Computed values

With r2SCAN+U, we obtain for Tl₂AlPu₃O₁₂ (thallium aluminum plutonium oxide) [C2/m, #12] a magnetization M of 0.00 Bohr magnetons per atom. Calculations on Ni₂CoTi₃(PO₄)₆ [P1, #1] with r2SCAN+U yield an energy separation to the next valence band of the same spin of 0.21 eV and a separation of the valence-band edges of the two spin channels of 0.82 eV. Calculations on the (100) facet of Y₂(CN₂)₃ [C2/m, #12] (terminated by N over C) with r²SCAN yield an outward relaxation of surface N atoms relative to the slab center of -0.09 Å. Calculations on PoCl₂ [P4/mmm, #123] (P4/mmm before relaxation) with r²SCAN yield an E_f of -0.29 eV per atom. Calculations on Cu6TaNbSe8 [F-43m] (at 600 K) with r²SCAN yield a κph of 2.6 W/mK, an isotopically pure κph of 2.7 W/mK, a lattice thermal conductivity of a polycrystal with 100 nm grains of 1.5 W/mK, a phonon thermal diffusivity of 1.5 mm²/s, an isochoric heat capacity Cv of 1.80 MJ/(m³ K) and a mode-heat-capacity-weighted average anharmonic linewidth as a percentage of frequency of 5.6. Calculations on LaPtGaN (lanthanum platinum gallium nitride) [P4/nmm, #129] with r²SCAN yield a Ga–N nearest-neighbor distance of 1.93 Å, a La–N nearest-neighbor distance of 2.34 Å and a Pt–Ga nearest-neighbor distance of 2.49 Å. Calculations on the (100) facet of LaPdMnGe₂ (lanthanum palladium manganese germanide) [I4̄m2, #119] (6.4 Å thick layer) with r²SCAN yield a calculated Eg of 0.00 eV. With MACE-MPA-0 (machine-learned potential), we obtain for HfTiBS [P6₃mc, #186] an E_f of -1.13 eV per atom. With HSE06+SOC, we obtain for conduction electrons in Cs₂CeCl₆ (cesium cerium chloride) [P3̄m1, #164] (remark: The electrons are so heavy that they may hop rather than move in bands, which the calculation assumes) a S at carrier concentration 1e+18 cm⁻³ and T = 900 K of -865 μV K⁻¹, a S at carrier concentration 1e+19 cm⁻³ and T = 900 K of -666 μV K⁻¹, a S at carrier concentration 1e+20 cm⁻³ and T = 900 K of -467 μV K⁻¹ and a S at carrier concentration 1e+21 cm⁻³ and T = 900 K of -266 μV K⁻¹. Calculations on Cs₆Bi₄O₉ (cesium bismuth oxide) [P1̄, #2] with r²SCAN yield a band-gap shift per unit pressure of 43.5 meV/GPa, a calculated volumetric deformation potential of the energy gap of -0.90 eV, a calculated hydrostatic deformation potential of the lowest direct gap (dE/d ln V) of -0.93 eV and a bulk modulus of 20.8 GPa. Calculations on MgMnAs (magnesium manganese arsenide) [P4/nmm, #129] with r²SCAN yield a largest local spin moment inside an integration sphere of 3.52 μ_B. With r²SCAN, we obtain for the Mg-Ni-Ir compound MgNiIr₂ [Cm, #8] an imaginary part of the interband dielectric function at 0.5 eV of 121, an imaginary part of the interband dielectric function at 0.75 eV of 78, an imaginary part of the interband dielectric function at 1 eV of 48, an imaginary part of the interband dielectric function at 1.25 eV of 36, an imaginary part of the interband dielectric function at 1.5 eV of 36 and an imaginary part of the interband dielectric function at 2 eV of 29. With r2SCAN+rVV10 with HSE06 band edges, we obtain for substitutional La on the Sr site (La_Sr) in Sr₂SnS₄ (strontium tin sulfide) [Ama2, #40] (4a site, fractional coordinates 0, 0, 0, growth limit where the defect forms most readily) (remark: further charges may be stable) an energy of formation for net charge +1 with the electron chemical potential at the VBM of -1.58 eV. Calculations on Mo₂C(010) (Pbcn) on a LaZn₅(112̄1) (P6/mmm) substrate with r2SCAN+rVV10 yield a work of separation of 3.46 J m-2 and a shortest nearest-neighbour distance across the interface of 2.02 Å. With r²SCAN, we obtain for SrCa₂O₃ (strontium calcium oxide) [P3̄m1, #164] (12 GPa) a lowest optical phonon frequency at Γ (imaginary shown as negative) of 141.1 cm⁻¹, an ε∞ (isotropic average) of 3.596, a directionally averaged long-wavelength refractive index of 1.896 and an optical birefringence (extraordinary minus ordinary) of 0.002. With mBEEF, we obtain for Hf₂InP (hafnium indium phosphide) [P6₃/mmc, #194] a volume of 20.1 Å^3/atom.